Calculated properties

With G0W0 from r2SCAN, we obtain for ZrGeO4 (I41/a) a calculated band gap by G0W0 of 6.30 eV.